Compound & Symmetry & Method & Result \\
\hline
PdGa2S4 & C2/m & r2SCAN+rVV10 & unit cell volume 271.3 Å³; number of formula units Z 2; volume per atom 19.38 Å³ \\
Nb$_{2}$Co$_{3}$Mo & R-3m & DFT-PBEsol & conventional cell volume (hexagonal axes, 18 atoms) 240.2 Å³; volume per atom 13.34 Å³ \\
Ta5Mo4 & I4/mmm & DFT-r2SCAN & unit cell volume 302.9 Å³; number of atoms in the cell 18 \\
RbF (rubidium fluoride) & F-43m & SCAN & conventional cell volume (8 atoms) 239.9 Å³ \\